Simulation summary

crystal  space group  theory  remark  result
V2Au3  P4/nmm  DFT-PBEsol  doubtful  volume of the conventional unit cell 155.8 Å³; number of atoms in the cell 10
ZrCo2  Fd-3m  EAM (force field)  -  volume of the conventional unit cell 333.0 Å³; number of atoms in the cell 24
Zr3Co2Cu3  P-62m  DFT-r2SCAN  -  volume of the conventional unit cell (8 atoms) 124.8 Å³
Hf2FeCoAl8  I4/mmm  MS0  -  volume of the conventional unit cell 365.3 Å³; number of atoms in the cell 24
spinel lithium orthomolybdate  -  PET-OMAD-S (machine-learned potential)  -  volume of the conventional unit cell (56 atoms) 591.2 Å³; volume per atom 10.56 Å³
Ag4Ge2TeS5  Cm  DFT-r2SCAN  -  volume of the conventional unit cell 570.2 Å³; number of atoms in the cell 24; volume per atom 23.76 Å³
LiGdCu2As2  P-3m1  DFT-r2SCAN  -  volume of the conventional unit cell 99.54 Å³; number of atoms in the cell 6
D022 VNi3  -  DFT-PBEsol  -  volume of the conventional unit cell (Z = 2) 86.09 Å³
Nb3MoRu2  P4/mmm  HSE12s  -  volume of the conventional unit cell 94.87 Å³; number of atoms in the cell 6
SrSc2SnO6  R32  DFT (LDA)  -  volume of the conventional unit cell (hexagonal axes, Z = 3) 369.1 Å³
SeOBr2 (selenium oxydibromide)  P-1  PBE+D3  -  volume of the conventional unit cell 236.1 Å³; number of formula units Z 2
double perovskite Ba2MnMoO6  -  DFT-r2SCAN  -  volume of the conventional unit cell (40 atoms) 548.0 Å³